Calculated properties

PbMoTi2 (P4/mmm) by r2SCAN+rVV10 → bulk modulus B0 143 GPa